DFT results

| compound | symmetry | functional | result |
|---|---|---|---|
| LaSbS2F2 | Pmn21 | optB88-vdW | conventional cell volume 230.3 Å³; number of formula units Z 2; volume per atom 19.19 Å³ |
| tetragonal CaCuCN | P4/nmm, no. 129 | vdW-DF3-opt2 | conventional cell volume 91.61 Å³; number of formula units Z 2 |
| rhombohedral Cu<sub>2</sub>CrBr<sub>6</sub> | R-3, no. 148 | r²SCAN+rVV10 | cell volume (hexagonal axes, 27 atoms) 646.6 Å³ |
| WC-type MoN | P-6m2 | HSE06 | volume of the conventional unit cell (2 atoms) 19.69 Å³ |
| V3W3Cr2 | Immm | r2SCAN | conventional cell volume (Z = 2) 221.4 Å³; volume per atom 13.84 Å³ |
| Rb2NiP2 | Cmcm | r²SCAN+rVV10 | cell volume 535.6 Å³; number of atoms in the cell 20 |
| monoclinic Ni<sub>4</sub>VO<sub>4</sub>(PO<sub>4</sub>)F<sub>2</sub> | P2<sub>1</sub>, no. 4 | r²SCAN+U | unit-cell volume 391.7 Å³; number of atoms in the cell 32; volume per atom 12.24 Å³ |
| monoclinic In<sub>2</sub>SeS | C2/m, no. 12 | PBE+D3(BJ) | volume of the conventional unit cell (16 atoms) 388.9 Å³ |
| rhombohedral CaGe<sub>3</sub>Te<sub>4</sub> | R3m, no. 160 | r²SCAN+rVV10 | cell volume V (hexagonal axes, 24 atoms) 702.5 Å³ |
| orthorhombic Pt<sub>2</sub>GeSi | Pmma, no. 51 | PBEsol | unit cell volume 120.3 Å³; number of formula units Z 2 |
| tetragonal MgGa<sub>2</sub>O<sub>4</sub> | I4/mmm, no. 139 | SevenNet-l3i5 (machine-learned potential) | unit-cell volume (14 atoms) 154.0 Å³; volume per atom 11.00 Å³ |
| orthorhombic ZrMoCSn | Pmm2, no. 25 | PET-OMAD-S (machine-learned potential) | volume of the conventional unit cell (Z = 1) 75.02 Å³; volume per atom 18.76 Å³ |
| monoclinic ScAl<sub>3</sub>N<sub>4</sub> | Cm, no. 8 | SevenNet-l3i5 (machine-learned potential) | cell volume 369.1 Å³; number of atoms in the cell 32; volume per atom 11.54 Å³ |
| trigonal Li<sub>2</sub>Ni<sub>3</sub>Si | P-3m1, no. 164 | PBE | unit cell volume 64.38 Å³; number of atoms in the cell 6 |
| monoclinic MgCdZn<sub>2</sub>S<sub>4</sub> | Cm, no. 8 | PET-OMat-S (machine-learned potential) | cell volume 357.7 Å³; number of formula units Z 2 |
| cubic Na<sub>4</sub>In<sub>3</sub>I<sub>13</sub> | P-43m, no. 215 | PBE | conventional cell volume 2054 Å³; number of formula units Z 1 |
| monoclinic Hf<sub>2</sub>TaS<sub>5</sub>Se | Cm, no. 8 | PBE+D3(BJ) | volume of the unit cell 375.2 Å³; number of atoms in the cell 18 |
| rhombohedral CsIBr<sub>2</sub> | R-3m, no. 166 | HSE06 | cell volume V (hexagonal axes, Z = 3) 511.1 Å³ |
| cubic ThB<sub>6</sub> | Pm-3m, no. 221 | r²SCAN+SOC | cell volume (7 atoms) 69.32 Å³ |
| cubic CdCs₂I₆Pb | Fm-3m | PET-MAD-S 1.6 (machine-learned potential) | unit cell volume (40 atoms) 1855 Å³ |
| trigonal Zr<sub>2</sub>Ni<sub>4</sub>ZnAl | P-3m1, no. 164 | PBEsol | cell volume V (8 atoms) 113.1 Å³; volume per atom 14.14 Å³ |
| rock-salt PbTe | Fm-3m | LDA | unit-cell volume (8 atoms) 256.6 Å³ |
| triclinic PbBiGaHf<sub>2</sub>Ti<sub>3</sub>O<sub>16</sub> | P-1, no. 2 | r²SCAN+rVV10 | unit cell volume 529.9 Å³; number of atoms in the cell 48 |
| orthorhombic Y<sub>4</sub>AlSe<sub>2</sub> | Cmcm, no. 63 | PBEsol | cell volume V (Z = 4) 712.8 Å³ |